Calculated properties

Mg₂ZnS₃ (Cmc2₁), temperature: 300, mass of: Mg, mass: 65.4 by Boltzmann equation in the hybrid HSE06, with Mg's mass set to 65.4 => off-diagonal share of the phonon thermal conductivity at 300 K in an HSE06 BTE calculation with the mass of one atomic species changed 1.00 %, four-phonon scattering fraction for heat-carrying phonons at 300 K (BTE, HSE06, one element's mass changed) 17.0 %, Λ_50% of κ_L accumulation (300 K, BTE, HSE06, one element's mass changed) 244.7 nm, a-axis lattice thermal conductivity at 300 K (BTE, HSE06, atomic mass of one element modified) 21.70 W/m-K, b-axis lattice thermal conductivity κ_lat at 300 K with mass substitution on one element (HSE06, phonon BTE) 24.03 W/m-K, lattice thermal conductivity along the c axis at 300 K (BTE, HSE06) with the atomic mass of one element altered 23.01 W/m-K
IrPt₂Al₃ (I4/mmm), neutral antisite iridium on the platinum sublattice (Ir_Pt) (next to 8 Al and 4 Ir), relative to the pure elements, supercell of 24 atoms by PET-OMat-S (machine-learned potential) => defect formation enthalpy ΔH_f 0.09 eV